Crystal  Space group  Case  Functional  Remark  Result
GaVO4  No. 30  -  DFT-r2SCAN  signs depend on the cell's orientation  electronic term of the EO tensor element r42 1.94 pm/V; electronic term of the EO tensor element r33 3.22 pm/V; electronic term of the EO tensor element r51 1.34 pm/V; electronic term of the EO tensor element r23 1.54 pm/V; electronic term of the EO tensor element r13 1.15 pm/V
CuZnRhO4  No. 74  -  DFT-r2SCAN  -  mean-field critical temperature 277 K; Weiss temperature 186 K; spin-wave bandwidth 351 meV
SrSF  No. 64  absolute temperature 300 K  DFT-r2SCAN  -  phonon thermal conductivity in the a direction inside one 100 nm grain 1.9 W/m-K; b-axis κph within one 100 nm crystallite 2.9 W/m-K; lattice thermal conductivity along the c axis within a single 100 nm grain 2.9 W/m-K
Mg4PdCu3  No. 123  -  DFT-r2SCAN  -  real permittivity ε′ at 633 nm -14; ε2 at 633 nm 12